Simulation summary

Crystal & Space group & Functional & Calculated band gap [eV] \\
\hline
TiIrZn$_{2}$ & F$\bar{4}$3m & HSE12 & 0.00 \\
Ca2MgAu2Al3 & Cm & DFT-r2SCAN & 0.00 \\